SnIn2Ni3 (space group #191) by r2SCAN → cell volume V (Z = 1) 101.8 Å³
ZnMgLi6P (space group #156) by r2SCAN → unit cell volume (Z = 1) 139.3 Å³
Sn2Co6B (space group #225) by r2SCAN → volume of the conventional unit cell 425.9 Å³, number of formula units Z 4
MgCu2-type Rh2Ba by PBEsol → unit-cell volume 467.6 Å³, number of formula units Z 8
Ru2ScGe (space group #225) by r2SCAN → unit cell volume (16 atoms) 234.2 Å³
Ti6N5 (space group C2/m) by PET-MAD-S 1.6 (machine-learned potential) → cell volume V 226.3 Å³, number of atoms in the cell 22
CuRh3Ni4 (space group #139) by r2SCAN → unit cell volume (Z = 2) 193.8 Å³, volume per atom 12.11 Å³
TiZrSrBaO6 (space group #25) by PET-OMAD-S+D3(BJ) (machine-learned potential) → volume of the conventional unit cell 129.8 Å³, number of atoms in the cell 10
GeBiSb3S7 (space group #156) by LDA → unit cell volume 268.5 Å³, number of atoms in the cell 12
GaInNAs (space group #160) by PET-OMat-S (machine-learned potential) → volume of the conventional unit cell (hexagonal axes, Z = 3) 236.0 Å³
KMgCuS2 (space group P2/c) by PET-OMat-S+D3(BJ) (machine-learned potential) → cell volume 221.8 Å³, number of formula units Z 2
PdGe2 (space group #64) by r2SCAN → cell volume V 417.1 Å³, number of atoms in the cell 24, volume per atom 17.38 Å³
ScWCr (space group Imma) by PBEsol → volume of the unit cell 194.4 Å³, number of formula units Z 4
Ga3AlN2Sb2 (space group Pmm2) by PBEsol → volume of the conventional unit cell 146.9 Å³, number of formula units Z 1
HgCd4Se5 (space group #139) by PET-OMat-S (machine-learned potential) → unit cell volume 478.4 Å³, number of formula units Z 2
Al2SrO4 (space group #62) by SevenNet-0 (machine-learned potential) → unit cell volume (28 atoms) 293.3 Å³
PbZrMoO6 (space group R3m) by r2SCAN → conventional cell volume (hexagonal axes, Z = 3) 392.0 Å³, volume per atom 14.52 Å³
In3Pd2 (space group #164) by r2SCAN → volume of the conventional unit cell 99.85 Å³, number of formula units Z 1
Ti2MnO6 (space group #109) by r2SCAN+U → conventional cell volume 725.0 Å³, number of atoms in the cell 72
Ag2AuPt (space group #99) by r2SCAN+SOC → cell volume (4 atoms) 66.57 Å³
Al3Tl4AgBa2 (space group #115) by HSE06 → unit cell volume 276.3 Å³, number of atoms in the cell 10, volume per atom 27.63 Å³
TiO2(B) by MACE-MPA-0 (machine-learned potential) → cell volume V 295.3 Å³, number of atoms in the cell 24
zinc-blende CdSe by BLYP+D3(BJ)+SOC → unit cell volume 228.5 Å³, number of formula units Z 4
InAu3Mg4 (space group #123) by r2SCAN → unit-cell volume 147.7 Å³, number of atoms in the cell 8